DFT results

Q: What does DFT (r2SCAN) give for a TlCu₆Pd₂₅S₁₄(101̄) slab (Pm) (remark: on the TlCuPd4 side of (10−1), next to Pd)?
A: The r2SCAN H₂* dissociation barrier is 0.10 eV and the r2SCAN transition-state energy for H₂ dissociation is -0.62 eV.